First-principles data

Ba2HfSe4 (I4/mmm), holes; HSE06 + spin-orbit coupling; Seebeck coefficient at 900 K and a carrier concentration of 1e+18 cm⁻³ 630 μV/K; Seebeck coefficient at 900 K and a carrier concentration of 1e+19 cm⁻³ 553 μV/K; Seebeck coefficient at 900 K and a carrier concentration of 1e+20 cm⁻³ 357 μV/K; Seebeck coefficient at 900 K and a carrier concentration of 1e+21 cm⁻³ 169 μV/K
BGe3Mn5 (P63/mcm); r2SCAN meta-GGA (remark: metallic, and in good metals electrons carry most of the heat); K/G 1.58; v_l 5.79 km/s; transverse elastic wave velocity v_t 3.39 km/s; mean sound speed 3.76 km/s; Debye temperature T_D 483 K; minimal lattice thermal conductivity (k_min) 1.3 W/m·K
Ba2O2RuSe2(001) slab (C2/m), BaSe termination above O; r2SCAN meta-GGA; direction-averaged surface stress (tensile positive) 0.7 N/m
aluminum nitride, Mo_Al center; HSE06 hybrid DFT; PL band width W(300 K) for hole capture by the 0 state 0.59 eV
HgMgSe2 (Cm); r2SCAN+rVV10 and r2SCAN; peak electromechanical coupling k² of the shear thickness mode 4.0 %; maximum clamped-film piezoelectric constant e_31,f 0.39 C/m2; (e_31,f²/ε)_max 1.3 GPa
strontium hafnate (Imma); r2SCAN meta-GGA; K/G 1.87; v_l 6.13 km/s; transverse elastic wave velocity v_t 3.42 km/s; mean sound speed 3.81 km/s; Debye temperature T_D 475 K; minimal lattice thermal conductivity (k_min) 1.3 W/m·K; vs experiment: SrHfO3 (orthorhombic perovskite, Pnma): longitudinal speed of sound 6118 m/s (ceramic, 298 K, 91% dense, ultrasonic pulse-echo), transverse speed of sound 3531 m/s (ceramic, 298 K, 91% dense, ultrasonic pulse-echo), Debye temperature 490 K (ceramic, from elastic constants, 91% dense, ultrasonic pulse-echo)
Cl6Co2KLi (C2/c); r2SCAN+U+rVV10; E above hull 65 meV/atom; ρ_calc 2.59 g/cc
Hf2V3Mn (R-3m); r2SCAN meta-GGA; ρ_calc 9.64 g/cc
AgBiMg (R3m); r2SCAN+rVV10; DOS at the Fermi level (SOC included) 0.23 per eV per atom
CmI2Br (C2/m); r2SCAN+rVV10 shifted to the HSE06 gap; principal index of refraction at λ = 589 nm with vibration direction 41° from c 2.01; index of refraction along b at a wavelength of 589 nm 2.05; n(589 nm) at 22° from the a axis 2.09
Cd2HgSe4Zn (Amm2); Stillinger-Weber (force field); frequency of the lowest Γ-point optical mode (negative values denote imaginary frequencies) 61.66 cm-1
CaFPZn (P4/nmm); r2SCAN meta-GGA; phonon cut-off frequency ν_max 431 cm-1; highest zone-centre LO frequency 431 cm-1; mean vibrational frequency 212 cm-1; Debye temperature θ_D from the average phonon frequency 407 K; largest gap in the phonon spectrum 0 cm-1; vibrational zero-point energy 39.5 meV/atom